Calculated properties

3R-MoS2 in R3m, -1% strain applied along the [1-100] axis by rVV10 -> E_strain 1.196 meV/atom, stress along the uniaxial loading direction (positive for tension) -1.934 GPa
CdHfN2 in R-3m, -0.8% biaxial strain in the (0001) plane by WC -> E_strain 2.255 meV/atom, mean in-plane stress (negative in compression) -3.639 GPa
Ba2Nb2O7 in C2/m, -3% uniaxial strain along [010] by mBEEF -> E_strain 1.568 meV/atom, stress along the uniaxial loading direction (positive for tension) -0.727 GPa
CePd2Al3In5 in Cm, under biaxial strain of +3% in the (100) plane, other dimensions fixed by PET-OMat-S (machine-learned potential) -> E_strain 17.30 meV/atom, mean in-plane stress (negative in compression) 3.980 GPa
BaCaAs2 in P-6m2, +2% uniaxial deformation along [1-100], cell otherwise fixed by optB88-vdW -> E_strain 2.777 meV/atom, stress along the uniaxial loading direction (positive for tension) 1.395 GPa
NbAs in I41md, (100) biaxial strain, ε = +1.2% by HSE06 hybrid DFT -> E_strain 4.839 meV/atom, mean in-plane stress (negative in compression) 3.218 GPa
TiPd2Ag4 in C2/m, +0.5% strain applied along the [010] axis by EAM (force field) (remark: doubtful: it relaxed to a cell whose proportions differ from the given one's by over 8%) -> E_strain 0.065 meV/atom, stress along the uniaxial loading direction (positive for tension) 0.254 GPa
Ba2OsBiO6 in R-3, -1.5% strain applied along the [1-100] axis by SOGGA (remark: not the ground state; doubtful: the cells may differ in a second way, such as a distortion that only some of them made, so their differences needn't come from the stated change) -> E_strain 0.147 meV/atom, stress along the uniaxial loading direction (positive for tension) 0.743 GPa
Mg5S3Se2 in Cm, (001) biaxial strain, ε = +1.2% by DFT (PBEsol) -> E_strain 1.252 meV/atom, mean in-plane stress (negative in compression) 0.693 GPa
cubic SnTe, (111) biaxial strain, ε = +1% by r2SCAN meta-GGA -> E_strain 1.375 meV/atom, mean in-plane stress (negative in compression) 0.685 GPa
NpNi2 in R-3m, +1% uniaxial strain along [0001] by PET-OMat-S (machine-learned potential) -> E_strain 4.243 meV/atom, stress along the uniaxial loading direction (positive for tension) 0.428 GPa
half-Heusler TiPdGe, (110) biaxial strain, ε = -0.75% by r2SCAN meta-GGA -> E_strain 1.716 meV/atom, mean in-plane stress (negative in compression) -1.952 GPa
Sr6AlInO2 in Fm-3m, under biaxial strain of +1.5% in the (001) plane, other dimensions fixed by PET-MAD-S 1.6 (machine-learned potential) -> E_strain 3.949 meV/atom, mean in-plane stress (negative in compression) 1.445 GPa
Cu2CdSnSe3Te in Cm, -0.5% biaxial strain in the (010) plane by BEEF-vdW -> E_strain 0.375 meV/atom, mean in-plane stress (negative in compression) -0.404 GPa
Ag2ZnSiSe2Te2 in C2, -2% strain applied along the [100] axis by DFT (PBEsol) -> E_strain 1.333 meV/atom, stress along the uniaxial loading direction (positive for tension) -0.754 GPa
ScGaAl2N4 in P3m1, +1% strain applied along the [0001] axis by r2SCAN+D3(BJ)-ATM -> E_strain 0.968 meV/atom, stress along the uniaxial loading direction (positive for tension) 2.718 GPa
GaNbO4 in C2/m, under biaxial strain of +4.5% in the (001) plane, other dimensions fixed by DFT (PBEsol) -> E_strain 55.09 meV/atom, mean in-plane stress (negative in compression) 14.16 GPa
Fe2PtPd in P4/mmm, (001) biaxial strain, ε = +0.8% by EAM (force field) -> E_strain 0.513 meV/atom, mean in-plane stress (negative in compression) 0.735 GPa
CsK2Rb2F5 in C2/m, -3% uniaxial deformation along [001], cell otherwise fixed by r2SCAN+D3(BJ)-ATM -> E_strain 2.700 meV/atom, stress along the uniaxial loading direction (positive for tension) -1.352 GPa
CuAu-ordered CuInS2 in P-4m2, (100) biaxial strain, ε = +3% by DFT (PBEsol) -> E_strain 14.75 meV/atom, mean in-plane stress (negative in compression) 3.734 GPa
RbKC2O2 in Cmcm, +3% strain applied along the [010] axis by CHGNet 0.3.0 (machine-learned potential) -> E_strain 2.697 meV/atom, stress along the uniaxial loading direction (positive for tension) 1.439 GPa
scheelite-type BaWO4 in I41/a, (100) biaxial strain, ε = -1% by r2SCAN meta-GGA -> E_strain 1.016 meV/atom, mean in-plane stress (negative in compression) -0.764 GPa
HfNiBi in F-43m, under biaxial strain of +3% in the (110) plane, other dimensions fixed by SevenNet-0 (machine-learned potential) -> E_strain 26.46 meV/atom, mean in-plane stress (negative in compression) 6.500 GPa
CdZnSSe in R3m, -1.5% strain applied along the [0001] axis by Stillinger-Weber (force field) -> E_strain 1.738 meV/atom, stress along the uniaxial loading direction (positive for tension) -1.562 GPa
Mn2P in I4/mcm, +1.2% [001]/[110] shear strain by PET-OMAD-S (machine-learned potential) -> E_strain 0.504 meV/atom, shear stress 1.410 GPa
Ni2Ge in P63/mmc, -0.8% strain applied along the [11-20] axis by PET-OMAD-S (machine-learned potential) -> E_strain 0.258 meV/atom, stress along the uniaxial loading direction (positive for tension) -0.905 GPa
NbW2Mo4 in C2/m, +1.6% uniaxial strain along [001] by DFT (PBEsol) (remark: doubtful) -> E_strain 3.543 meV/atom
La6CoSn2 in P-62m, (0001) biaxial strain, ε = +0.75% by PET-OMat-S (machine-learned potential) -> E_strain 0.274 meV/atom, mean in-plane stress (negative in compression) 0.148 GPa
SrO2 in Cmcm, +0.75% strain applied along the [001] axis by DFT (PBEsol) -> E_strain 0.443 meV/atom, stress along the uniaxial loading direction (positive for tension) 1.102 GPa
Na3LiSr2O4 in Cm, under biaxial strain of +2% in the (100) plane, other dimensions fixed by MACE-MPA-0+D3(BJ) (machine-learned potential) -> E_strain 5.580 meV/atom, mean in-plane stress (negative in compression) 2.958 GPa
Cs2BaCaZnSe4 in Cm, under biaxial strain of +3% in the (010) plane, other dimensions fixed by r2SCAN meta-GGA -> E_strain 6.974 meV/atom, mean in-plane stress (negative in compression) 0.925 GPa
A15 Mo3Al in Pm-3n, +0.75% biaxial strain in the (111) plane by DFT (PBEsol) -> E_strain 1.980 meV/atom, mean in-plane stress (negative in compression) 3.001 GPa